| Compound | Space group | Functional | Result |
|---|---|---|---|
| Zn2P2Se6 | R-3, no. 148 | r2SCAN+rVV10 | single-crystal elastic constant C15 -0.1 GPa |
| Ba3PdPt | C2/m, no. 12 | r²SCAN | single-crystal elastic constant C44 6.9 GPa; single-crystal elastic constant C55 9.5 GPa; single-crystal elastic constant C66 13.3 GPa; single-crystal elastic constant C15 0.8 GPa; single-crystal elastic constant C25 -1.6 GPa; single-crystal elastic constant C35 -3.1 GPa |